Computed values

## Mg₂TiRh₃ in P4/mmm
DFT (r2SCAN) results
mean Bader basin volume (Mg): 5.2 Å³
mean Bader basin volume (Ti): 9.1 Å³
mean Bader basin volume (Rh): 22.9 Å³

## In₂Nb₃Se₄S₂ in P6̄m2
r2SCAN+rVV10 results
mean Bader basin volume (In): 24.2 Å³
mean Bader basin volume (Nb): 13.9 Å³
mean Bader basin volume (Se): 26.5 Å³
mean Bader basin volume (S): 21.6 Å³

## ordered Ba₂.₅Ca₀.₅Ag₂ in C2/m
DFT (r2SCAN) results
mean Bader basin volume (Ba): 46.6 Å³
mean Bader basin volume (Ca): 20.6 Å³
mean Bader basin volume (Ag): 41.6 Å³

## FePt₄Ag in P4/mmm
DFT (r2SCAN) results
mean Bader basin volume (Fe): 9.7 Å³
mean Bader basin volume (Pt): 16.6 Å³
mean Bader basin volume (Ag): 14.5 Å³

## IrIn2Ga in I41/amd
DFT (r2SCAN) results
mean Bader basin volume (Ir): 30.8 Å³
mean Bader basin volume (In): 32.9 Å³
mean Bader basin volume (Ga): 23.5 Å³

## zinc diselenite in Pbcn
DFT (r2SCAN) results
mean Bader basin volume (Zn): 9.1 Å³
mean Bader basin volume (Se): 13.9 Å³
mean Bader basin volume (O): 14.1 Å³

## Na3Li2RuO6 in C2/m
DFT (r2SCAN) results
mean Bader basin volume (Na): 7.5 Å³
mean Bader basin volume (Li): 3.0 Å³
mean Bader basin volume (Ru): 8.9 Å³
mean Bader basin volume (O): 14.2 Å³

## La₆Si₁₁ in P2₁/c
DFT (r2SCAN) results
mean Bader basin volume (La): 22.7 Å³
mean Bader basin volume (Si): 22.6 Å³

## Bi2HfF11 in Ibam
DFT (r2SCAN) results
mean Bader basin volume (Bi): 15.5 Å³
mean Bader basin volume (Hf): 9.4 Å³
mean Bader basin volume (F): 14.7 Å³

## Co₅PdS₈ in F4̄3m
DFT (r2SCAN) results
mean Bader basin volume (Co): 9.8 Å³
mean Bader basin volume (Pd): 18.8 Å³
mean Bader basin volume (S): 18.2 Å³

## KBaAsS₄ in P2₁/m
r2SCAN+rVV10 results
mean Bader basin volume (K): 22.2 Å³
mean Bader basin volume (Ba): 26.3 Å³
mean Bader basin volume (As): 13.9 Å³
mean Bader basin volume (S): 33.4 Å³

## Fe₄OF₇ in Cc
r2SCAN+U results
mean Bader basin volume (Fe): 9.3 Å³
mean Bader basin volume (O): 13.9 Å³
mean Bader basin volume (F): 13.2 Å³

## MnRhSi in Ima2
DFT (r2SCAN) results
mean Bader basin volume (Mn): 10.9 Å³
mean Bader basin volume (Rh): 17.4 Å³
mean Bader basin volume (Si): 12.9 Å³

## C₁₂H₂₄N₆O₆S₄ in P1̄
r2SCAN+rVV10 results
mean Bader basin volume (C): 9.2 Å³
mean Bader basin volume (H): 4.4 Å³
mean Bader basin volume (O): 16.7 Å³
mean Bader basin volume (N): 17.0 Å³
mean Bader basin volume (S): 16.4 Å³

## Na₂TlLaCl₆ in R3
r2SCAN+rVV10 results
mean Bader basin volume (Na): 9.1 Å³
mean Bader basin volume (Tl): 33.0 Å³
mean Bader basin volume (La): 21.6 Å³
mean Bader basin volume (Cl): 35.1 Å³

## wurtz-kesterite Li₂ZnSnSe₄
DFT (r2SCAN) results
mean Bader basin volume (Li): 3.9 Å³
mean Bader basin volume (Zn): 14.9 Å³
mean Bader basin volume (Sn): 21.2 Å³
mean Bader basin volume (Se): 38.8 Å³